PBEsol gives alpha-Ti (-0.8% biaxial strain in the (0001) plane) a minimum optical phonon frequency ω$_{min}$ at the Γ point (imaginary modes negative) of 125.2 1/cm, a 300 K lattice-scattering resistivity in the basal plane of 46.95 uOhm cm, a phonon-limited resistivity along the c axis at room temperature of 43.55 uOhm cm, a λ$_{ep}$ of 0.557 and an electron mean free path at room temperature of 2.830 nm. Experiment gives unstrained Ti (P63/mmc) an electron–phonon coupling constant of 0.38 (by McMillan's formula, from Tc and Debye temperature, mu* = 0.13). Experiment gives unstrained Ti (hcp (α), P63/mmc) a resistivity of 46.9 μΩ cm (single crystal, in the basal plane, 300 K). Experiment gives unstrained Ti (hexagonal, P63/mmc) a resistivity of 48 μΩ cm (single crystal, along c, 298 K). r2SCAN+rVV10 predicts that LaCoGeH$_{2}$ (P$\bar{6}$m2) has a magnetic moment per atom of 0.00 μB per atom. r2SCAN+U gives CaNi$_{2}$Cl$_{6}$ (Fddd) a calculated electronic band gap of 3.17 eV. r2SCAN+rVV10 gives ordered GeS$_{0.25}$Se$_{0.375}$Te$_{0.375}$ (Pm) a calculated widest DOS gap near the Fermi level E$_{F}$ of 0.741 eV and a calculated HOMO-LUMO gap of 0.741 eV. r2SCAN+D4 gives GeSe (P-3m1) a ΔE$_{f}$ of -0.15 eV/atom. When GeSe (Pnma) is measured, the formation enthalpy is -50.3 kJ/mol (298.15 K). PBEsol gives YAlGe (I4$_{1}$md) (on the lattice of LaAlGe) a mean nearest-neighbour distance of 2.725 Å and an average Y-site bond length (12 nearest neighbors) of 3.279 Å. r2SCAN+rVV10 predicts that MnBrCl (P2/m) has a maximum local moment m$_{max}$ of 4.44 Bohr magnetons, a magnetization of 0.00 T and a lowest energy among non-FM spin configurations, referenced to FM of -4 meV per magnetic atom. GW (G0W0 from PBE) gives NaMgAs (P4/nmm) (-2% biaxial strain in the (001) plane) a calculated direct gap E$_{g}$,dir of 1.954 eV. r2SCAN gives ZrIrH (Cmcm) a theoretical density of 12.00 g/cm3, a cohesion energy of 5.71 eV/atom and a density of states at the Fermi level of 0.286 per eV per atom. PBEsol gives BaAl$_{2}$Si$_{2}$ (I4/mmm) a ΔE$_{f}$ of -0.34 eV/atom. PET-OMat-S (machine-learned potential) predicts that LuNi$_{2}$Ga$_{2}$ (I4/mmm) has an atomic volume of 15.9 A^3/atom. r2SCAN predicts that Ca2Pt3 (Cmce) has a theoretical density of 10.49 g/cm3, a cohesion energy of 5.24 eV/atom and a density of states at the Fermi level of 0.266 per eV per atom.